Calculated properties

At the SCAN+rVV10 level, Ca2RuN2 (space group I4/mmm, No. 139) shows a unit cell volume (10 atoms) of 159.4 Å³.
According to r2SCAN+D3(BJ), TeSe2 (space group C2/m, No. 12) has a volume of the conventional unit cell of 169.1 Å³, a number of atoms in the cell of 6 and a volume per atom of 28.18 Å³.
According to BEEF-vdW, WMoPt2Al4 (space group Pmmm, No. 47) has a cell volume of 122.0 Å³, a number of formula units Z of 1 and a volume per atom of 15.25 Å³.
According to PBE+U, InFeTiO5 (space group P-1, No. 2) has a cell volume of 184.8 Å³, a number of formula units Z of 2 and a volume per atom of 11.55 Å³.
At the DFT-r2SCAN level, Zr4CuP (space group P4/mcc) shows a conventional cell volume of 226.3 Å³ and a number of atoms in the cell of 12.
At the MACE-MPA-0 (machine-learned potential) level, MnP-type vanadium monoarsenide shows a volume of the conventional unit cell of 121.6 Å³, a number of formula units Z of 4 and a volume per atom of 15.20 Å³.
According to DFT-r2SCAN, Ca2MgAl6C6 (space group P-31m) has a volume of the conventional unit cell of 187.7 Å³ and a number of atoms in the cell of 15.
According to DFT-PBEsol, ZnSiN2 (space group R-3m) has a unit cell volume (hexagonal axes) of 102.4 Å³ and a number of atoms in the cell of 12.
At the DFT (LDA) level, MgCdTe2 (space group R3m) shows a cell volume (hexagonal axes) of 399.9 Å³ and a number of formula units Z of 3.
At the DFT-HSE06 level, strontium orthoplumbate (Sr2PbO4) (space group Pbam, No. 55) shows a volume of the unit cell of 217.8 Å³ and a number of atoms in the cell of 14.
At the DFT-PBEsol level, TiTaMnRu (space group Cmm2, No. 35) shows a cell volume V of 112.4 Å³, a number of formula units Z of 2 and a volume per atom of 14.04 Å³.
At the DFT-PBE level, CdZnSeS (space group I212121, No. 24) shows a unit cell volume of 395.3 Å³ and a number of formula units Z of 4.
According to DFT-r2SCAN, In28Ga3AlO48 (space group P-1) has a cell volume of 1010 Å³, a number of formula units Z of 1 and a volume per atom of 12.63 Å³.
At the r2SCAN+rVV10 level, PdI3Cl (space group Cc) shows a volume of the conventional unit cell (Z = 4) of 650.4 Å³.
According to DFT-PBEsol, In7P2As3Sb2 (space group R3m, No. 160) has a volume of the unit cell (hexagonal axes) of 1223 Å³, a number of formula units Z of 3 and a volume per atom of 29.12 Å³.
At the DFT-r2SCAN level, Ca3Cu3Si (space group C2/m, No. 12) shows a unit cell volume of 609.8 Å³ and a number of formula units Z of 4.